Calculated properties

- V3SnN [Pm-3m]: r2SCAN mean atomic volume 12.9 Å³ per atom
- Mg₂InPaO₆ [R3, No. 146]: r2SCAN mean atomic volume 12.2 Å³ per atom